Computed values

YCu6Al5 (space group Fddd)
functional: r²SCAN
optical reflectivity R at 450 nm: 58 %
optical reflectivity R at 550 nm: 59 %
optical reflectivity R at 633 nm: 58 %
optical reflectivity R at 650 nm: 59 %

Ca4Hf3RuO12 (space group P4/mmm)
functional: r²SCAN
theoretical density: 6.277 g/cm^3
nearest-neighbor distance averaged over all atoms: 2.163 Å
lattice parameter a: 4.031 Å
cell parameter along the c axis: 16.10 Å
avg. NN distance at the Ca site (12 neighbors): 2.849 Å

Cs2BaSrTe2F2 (space group P4mm), at 4.5 GPa
functional: SCAN0
calculated bandgap: 2.60 eV

Bi₂Ge₂S₅ (space group P3̄m1, No. 164), n-type conduction
functional: HSE06 + spin-orbit coupling
Seebeck coefficient α for a doping density of 1e+18/cm³ at 600 K: -451 μV/K
Seebeck coefficient α for a doping density of 1e+19/cm³ at 600 K: -299 μV/K
Seebeck coefficient α for a doping density of 1e+20/cm³ at 600 K: -139 μV/K

GaSe, sheet, two layers, turned 180°, Se over a deeper Se
functional: rev-vdW-DF2
adhesion energy between the two layers: 0.232 J/m²

BaF₂O₇Si₂Y₂ (space group P1̄, No. 2), oxygen vacancy, 2i site, fractional coordinates 0.29, 0.55, 0.64, growth regime where this defect forms most readily
functional: r2SCAN with HSE06 band edges
remark: further charges may be stable
defect formation energy E^f for a mid-gap Fermi level: 1.37 eV

CaNi₄O₈ (space group P2₁/m, No. 11)
functional: r2SCAN+U
theoretical density: 5.04 g/cm^3

C13H9FN2O4 (space group P21)
functional: r2SCAN+rVV10
calculated bandgap: 2.89 eV

CrF₆NiRb (space group P312, No. 149)
functional: r2SCAN+U
effective density of states in the valence band at 300 K: 1.8e+21 per cm³
valence-band separation E_v1 − E_v2 within the VBM spin channel: 0.01 eV
energy distance to the opposite-spin VBM: 1.09 eV

Cl₄O₂PuRb₂ (001) (space group C2/m, No. 12), top layer Rb, then O
functional: r2SCAN+rVV10
on-site magnetic moment μ of the outermost Pu atoms: 1.62 μB

CeCsNaO₃ (space group P2₁/m, No. 11)
functional: r²SCAN
E_f: -2.54 eV per atom

Cu₂MgO₈V₂ (space group P2₁/c, No. 14)
functional: r²SCAN
hole effective mass along a direction 10° from [101̄]: 7.9 m0
hole effective mass along a direction 22° from [101]: 12 m0
b-axis hole mass m_h,b: 14 m0

FeLi₄O₆Zr (space group C2, No. 5)
functional: r2SCAN+U
m_e* along b: 3.1 m0
electron effective mass at 7° from the normal to the ab plane: 3.7 m0
electron effective mass m_e* at 7° from a: 9.6 m0

AlB₁₄Li (space group Imma, No. 74), n-type conduction
functional: HSE06 + spin-orbit coupling
Seebeck coefficient α for a doping density of 1e+18/cm³ at 300 K: -455 μV/K
Seebeck coefficient α for a doping density of 1e+19/cm³ at 300 K: -260 μV/K
Seebeck coefficient α for a doping density of 1e+20/cm³ at 300 K: -96 μV/K
Seebeck coefficient α for a doping density of 1e+21/cm³ at 300 K: -22 μV/K

Ge₂HfRh (space group Pbam, No. 55)
functional: r²SCAN
absorption cross section per particle volume (C_abs/V) for a small sphere immersed in water, 400 to 700 nm: 12 μm²/μm³
absorption cross section per particle volume (C_abs/V) for a small sphere immersed in water, 700 to 1350 nm: 5.7 μm²/μm³

4H-carborundum, phosphorus on the carbon site neighboring nitrogen at an interstitial site
functional: r²SCAN
metastable (+/2+) thermodynamic transition level above the valence band edge: 0.57 eV
metastable (0/+) thermodynamic transition level above the valence band edge: 0.39 eV

rhombohedral perovskite lanthanum aluminium oxide, +1.6% [0001] uniaxial strain
functional: HSE06+BSE
index of refraction n at a wavelength of 589 nm accounting for electron-hole attraction: 2.154
measured: unstrained LaAlO3 (R-3c): refractive index 2 (single crystal, at 611 nm)

Ba2ZnAs2 (space group Cmc21), at 600 K
functional: r2SCAN+rVV10
cubic anharmonic force as a percentage of the harmonic force at classical thermal displacements: 29
percentage share of four-phonon interactions in the scattering of heat-conducting phonons: 9
coherences' conductivity κ_C as a percentage of total lattice thermal conductivity: 15

Ni₃Rh₂ (space group Immm, No. 71), (100) biaxial strain, ε = -0.5%
functional: PBEsol
remark: without LO-TO splitting
top zone-centre optical mode: 266 cm⁻¹

α-bismuth tetratitanate, antisite titanium on the bismuth sublattice
functional: r2SCAN with HSE06 band edges
remark: further charges may be stable
(0/+) thermodynamic transition level above the valence band edge: 2.94 eV

crystalline Zr3AlC4 on amorphous HfSiO4
functional: r²SCAN
remark: a learned potential made the glass; this method failed its lab check
EWF: 3.756 eV

PtS₈Sn₃ (space group R3̄m, No. 166)
functional: PBEsol
E_f: -0.46 eV per atom

Ca₃Ga₂GeSi (space group Imm2, No. 44)
functional: r²SCAN
optical reflectivity R at 450 nm: 46 %
optical reflectivity R at 550 nm: 43 %
optical reflectivity R at 633 nm: 40 %
optical reflectivity R at 650 nm: 40 %

H₅K₃Pt (space group P4/mbm, No. 127), iron on the platinum site, 1 out of 4
functional: r²SCAN
net μ_spin per cell: 2 μB
maximum spin magnetic moment on a single atom: 2.022 μB

Ba₂FeNbO₆ (barium ferroniobate) (space group P4/mmm, No. 123), hafnium on the niobium site, 1 out of 4
functional: r²SCAN
remark: not the ground state
substitution energy: -1.51 eV

GeSe₄SiTe₆Y₁₂ (space group C2/m, No. 12)
functional: PBEsol
near-Fermi-level density of states (DOS, window half-width ≈ 0.4 eV): 0.398 states/eV per atom
largest normal-mode wavenumber at the simulation cell's Brillouin-zone center: 332.5 cm⁻¹
ΔE_mix vs. C2/m Y₆SiTe₃Se₂ and C2/m Y₆GeTe₃Se₂: -0.077 meV atom⁻¹

Li2UPuF8 (space group I-4)
functional: r2SCAN+U
NN Li–F separation: 1.90 Å
NN Pu–F separation: 2.37 Å
NN U–F separation: 2.39 Å

C₂Hf₃N₂Nb (011̄8) (space group R3̄m, No. 166), top layer C2Hf3N2Nb, then C2Hf3N2Nb
functional: r²SCAN
electron work function: 2.69 eV

Ga₃Hf₂ (space group P4/m, No. 83)
functional: r²SCAN
ħω_p (intraband, unscreened): 3.99 eV
smallest principal Drude plasma energy ħω_p: 3.41 eV
lowest plasmon frequency: 16.60 eV
solar absorptance α_s (opaque): 43 %
T_lum (film thickness 10 nm): 20 %
width of the hyperbolic frequency range: 0.00 eV

S₃Sr₂Y (space group P3̄m1, No. 164)
functional: PBEsol
E_f: -2.17 eV per atom

NbNi₁₂Sb₂Zr (space group I4/mmm, No. 139)
functional: PBEsol
near-Fermi-level density of states (DOS, window half-width ≈ 0.4 eV): 0.575 states/eV per atom
arithmetic mean of the Voigt and Reuss shear moduli: 83.46 GPa
E_Hill: 219.7 GPa
C11: 276.1 GPa
C12: 160.9 GPa
C13: 157.0 GPa

BaGe₇P₁₂ (space group R3̄, No. 148), at a temperature of 300 K
functional: r²SCAN
cubic anharmonic force as a percentage of the harmonic force at classical thermal displacements: 16
percentage share of four-phonon interactions in the scattering of heat-conducting phonons: 10
coherences' conductivity κ_C as a percentage of total lattice thermal conductivity: 4